DFT results

At the r2SCAN level, Rh₅MnNb₂ (space group #55) shows a total magnetic moment of 0.00 μB per formula unit. At the PBEsol level, Co₃Nb₃GeSi₂ (space group #174) (remark: another spin order may be lower) shows a magnetic moment per formula unit of 0.91 μB. According to r2SCAN, Ti₂Pb₃O₇ (space group #44) has a total spin moment of 0.00 μB/formula unit. According to r2SCAN, Rh2FeGa (space group Fm-3m) has a magnetic moment of 4.49 μB per formula unit. At the rVV10 level, VHf₂S₃Te₃ (space group #156) (remark: another spin order may be lower) shows a magnetic moment of 1.25 μB/formula unit. At the HSEsol level, TaIn₃O₇ (space group #2) shows a total moment μ_tot of 0.00 μB per formula unit. According to LDA, CoMo₂Ge (space group #216) (remark: another spin order may be lower) has a total moment μ_tot of 0.74 μB per formula unit. According to r2SCAN, KReO₄ (potassium tetraoxorhenate(VII)) (space group #88) has a magnetic moment of 0.00 μB per formula unit. According to r2SCAN, MnFe6Ge2 (space group P-3m1) has a net magnetic moment of 0.00 μB/formula unit. At the r2SCAN level, Tl2GeTe3 (space group Pnma) shows a net moment of 0.00 μB/formula unit. At the PBE level, NiPrGe (space group #62) (remark: 4f moments left out) shows a magnetic moment of 0.00 μB per formula unit. According to PBE+U, Hg₄Eu₇Li₄Ge₁₀ (space group #65) (remark: another spin order may be lower) has a net magnetic moment of 49.40 μB per formula unit. At the r2SCAN level, Al₄CuAs₂ (space group #166) shows a total spin moment of 0.00 μB per formula unit. According to PBEsol, Ti₂FeLiO₆ (space group #146) (remark: not the ground state) has a net magnetic moment of 5.0 μB per formula unit. According to r2SCAN+rVV10, Cd₂SrP₂ (space group #164) has a net magnetic moment per f.u. of 0.00 Bohr magnetons. At the r2SCAN+U+rVV10 level, Bi2CoO5 (space group P-1) shows a total spin moment of 0.00 μB/formula unit. According to r2SCAN+rVV10, CuPSe₃ (space group #12) has a net magnetic moment of 0.00 μB per formula unit. At the r2SCAN+rVV10 level, W₂PaBaN₆ (space group #63) shows a magnetic moment of 0.00 μB per formula unit. At the r2SCAN level, Sc₅CuSe₄ (space group #87) shows a magnetic moment per formula unit of 0.00 μB. At the r2SCAN+rVV10 level, Mg₅O₅HF (space group #164) shows a total magnetic moment per formula unit of 0.00 μB. At the r2SCAN+rVV10 level, W₂MgN₄ (space group #166) shows a magnetic moment per formula unit of 0.00 μB. According to r2SCAN, PaCF (space group #12) has a total magnetic moment of 0.00 μB/formula unit. According to r2SCAN, Y24Al7TcO48 (space group P1) (remark: the magnetic order is undecided) has a magnetic moment per formula unit of 2.00 μB. According to r2SCAN, Mn₄MgSe₂Te₃ (space group #119) (remark: another spin order may be lower) has a magnetic moment of 20.0 μB/formula unit. At the r2SCAN+rVV10 level, Mg₂La₂Te₅ (space group #115) shows a net moment of 0.00 μB/formula unit. At the LDA level, CuMnBa₄Si₆ (space group #42) (remark: not the ground state) shows a total spin moment of 3.73 μB per formula unit. According to PBEsol, Pb₄NaS₅ (space group #87) has a net magnetic moment per f.u. of 0.00 Bohr magnetons. At the r2SCAN level, 1T-Ta2CS2 (space group P-3m1) shows a net moment per formula unit of 0.00 μB. According to r2SCAN+U, W₆Ti₇O₃₀ (space group #1) has a net moment per formula unit of 0.50 μB. According to r2SCAN, MnTi₂ (space group #140) has a magnetic moment of 0.50 μB per formula unit. At the HSE06 level, La₂LiSbO₆ (space group #14) shows a magnetic moment per formula unit of 0.00 μB. According to r2SCAN+rVV10, AlTa4Te4 (space group Pbam) has a total magnetic moment of 0.00 μB/formula unit.